Simulation summary

According to r²SCAN, Cs13Rb (space group R-3) has a mean Bader basin volume V_Bader of Cs of 117.7 Å³ and a mean Bader basin volume V_Bader of Rb of 173.9 Å³. According to r²SCAN, La3Ni8Cu (space group R3m) has a mean Bader basin volume V_Bader of La of 18.9 Å³, a mean Bader basin volume V_Bader of Ni of 13.7 Å³ and a mean Bader basin volume V_Bader of Cu of 14.6 Å³.